Simulation summary

At the r2SCAN+rVV10 level, Cu2HgSiTe2Se2 (C2, no. 5) (for T = 300 K) shows a third-order anharmonic force in classically sampled thermal configurations as a percent of the harmonic force of 23, a four-phonon share of heat-carrying phonon scattering in per cent of 23 and a tunnelling contribution as a percentage of thermal conductivity of 6.